## tetragonal KCl2F (#123)
LAK results
unit cell volume (4 atoms): 95.27 Å³

## monoclinic (Cl2O)(Cl2)2·H2O (#4)
r²SCAN+D4 results
unit cell volume (Z = 2): 407.8 Å³
volume per atom: 20.39 Å³

## orthorhombic Lu2Pd5B4 (#69)
r2SCAN results
unit cell volume: 592.1 Å³
number of formula units Z: 4

## monoclinic ordered PbS0.5Se0.5 (#12)
PET-OMat-S (machine-learned potential) results
unit cell volume (8 atoms): 228.1 Å³
volume per atom: 28.52 Å³